Computed values

DFT (r2SCAN) gives orthorhombic thulium nickel carbide (TmNiC$_2$) (Amm2) a unit-cell volume of 92.56 Å³, a number of atoms in the cell of 8 and a volume per atom of 11.57 Å³.

DFT-PBE gives tetragonal hafnia a cell volume (6 atoms) of 66.84 Å³.

PET-MAD-S 1.6 (machine-learned potential) gives monoclinic cadmium hafnium oxide (Cd$_2$HfO$_4$) (C2/m) a unit cell volume (Z = 2) of 188.1 Å³ and a volume per atom of 13.44 Å³.

GFN1-xTB (tight binding) gives monoclinic zirconium tantalum selenide (Zr$_3$TaSe$_8$) (C2/m) (remark: doubtful: it relaxed to a cell whose proportions differ from the given one's by over 8%) a unit cell volume of 549.5 Å³ and a number of formula units Z of 2.

DFT (r2SCAN) gives cubic Sc$_3$SbTe$_3$ (Pm-3m) a volume of the conventional unit cell (7 atoms) of 198.8 Å³ and a volume per atom of 28.40 Å³.

DFT-PBE predicts that trigonal PdCo intermetallic (P-3m1) (remark: not the ground state) has a unit cell volume of 53.51 Å³ and a number of atoms in the cell of 4.

DFT (r2SCAN) predicts that orthorhombic hafnium titanium chromium nitride (Hf$_2$TiCrN$_4$) (Imma) has a unit-cell volume (32 atoms) of 333.7 Å³.

DFT (r2SCAN) gives monoclinic lithium palladium oxide (Li$_4$PdO$_4$) (C2/m) a volume of the conventional unit cell (Z = 2) of 175.7 Å³.

DFT-PBEsol gives orthorhombic Nb$_3$Ag$_2$Se$_6$Te (Amm2) a unit cell volume (Z = 2) of 513.5 Å³ and a volume per atom of 21.39 Å³.

DFT (r2SCAN) gives orthorhombic tantalum titanium carbide (Ta$_3$TiC$_4$) (Cmmm) a cell volume of 174.1 Å³ and a number of atoms in the cell of 16.

PET-MAD-S 1.6 (machine-learned potential) gives HfPtSi (Pnma) a cell volume V (Z = 4) of 192.0 Å³.

r2SCAN+rVV10 predicts that RbLuMgSe3 (Cmcm) has a conventional cell volume (24 atoms) of 682.1 Å³ and a volume per atom of 28.42 Å³.

hybrid DFT (HSE06) predicts that Pb4GeSe3Te2 (R3m) has a conventional cell volume (hexagonal axes) of 893.2 Å³ and a number of formula units Z of 3.

hybrid DFT (HSE06) predicts that tetragonal barium cobalt silver carbide (Ba$_2$CoAgC) (P4/mmm) has a conventional cell volume (Z = 1) of 124.9 Å³ and a volume per atom of 24.99 Å³.

r2SCAN+rVV10 gives triclinic indium chromium telluride (In$_2$CrTe$_6$) (P-1) a volume of the unit cell of 584.3 Å³ and a number of formula units Z of 2.

PBE+D3(BJ) gives trigonal BiSb$_5$S$_6$ (P3m1) a unit cell volume (12 atoms) of 298.5 Å³.

hybrid DFT (HSE06) predicts that tetragonal Co2TbB2 (I4/mmm, No. 139) (remark: not the ground state) has a cell volume (Z = 2) of 118.0 Å³.

DFT (r2SCAN) gives monoclinic Na$_2$H$_5$B (Pc) a conventional cell volume of 192.3 Å³, a number of formula units Z of 2 and a volume per atom of 12.02 Å³.

DFT-PBEsol gives tetragonal Al$_2$SbBi (P-4m2) a volume of the conventional unit cell of 122.0 Å³ and a number of formula units Z of 1.

SCAN+rVV10 gives tetragonal chromium mononitride (I4/mmm) a unit-cell volume (Z = 2) of 35.68 Å³.

revTPSS predicts that orthorhombic SnSiO$_4$ (Cmmm) has a unit cell volume (12 atoms) of 120.4 Å³.

MACE-MPA-0 (machine-learned potential) gives triclinic Cd$_3$MgTeSe$_3$ (P1) a cell volume of 249.3 Å³ and a number of formula units Z of 1.

MACE-MPA-0 (machine-learned potential) gives PdCuPO (P4/nmm) a volume of the unit cell (8 atoms) of 124.2 Å³ and a volume per atom of 15.52 Å³.

DFT (r2SCAN) predicts that tetragonal RuRh$_9$Pt$_2$ intermetallic (P4/mmm) has a cell volume (Z = 1) of 167.4 Å³.

SOGGA gives rhombohedral lanthanum rhodium selenide (La$_2$RhSe) (R-3m) a unit cell volume (hexagonal axes, Z = 3) of 315.0 Å³.

hybrid DFT (HSE06) gives orthorhombic Ni$_5$Sn intermetallic (Cmmm) (remark: doubtful) a conventional cell volume of 150.0 Å³ and a number of atoms in the cell of 12.

DFT-PBEsol predicts that Mo4SnPb3O16 (R3) has a conventional cell volume (hexagonal axes) of 1167 Å³ and a number of formula units Z of 3.

DFT-PBE gives orthorhombic rubidium sodium gold oxide (RbNa$_2$AuO$_2$) (Pnnm) a unit cell volume (12 atoms) of 238.4 Å³ and a volume per atom of 19.87 Å³.

PET-OMat-S (machine-learned potential) gives trigonal HgCd$_3$S$_2$Se$_2$ (P3m1) a conventional cell volume of 225.7 Å³, a number of formula units Z of 1 and a volume per atom of 28.21 Å³.

PBEsol0 predicts that triclinic In2GaAlSb3As (P1, no. 1) has a cell volume V of 233.9 Å³ and a number of formula units Z of 1.

PET-OMAD-S (machine-learned potential) gives rhombohedral Ag$_6$SbPS$_6$ (R3) a cell volume V (hexagonal axes) of 870.7 Å³ and a number of formula units Z of 3.

DFT (r2SCAN) gives orthorhombic dysprosium aluminum silicide (Dy$_2$AlSi$_2$) (Immm) a unit cell volume of 201.6 Å³ and a number of formula units Z of 2.